PBEsol with the coupling to phonons gives La7Lu (space group Fm-3m, #225) a Sommerfeld constant γ of 56.87 mJ/(mol K²).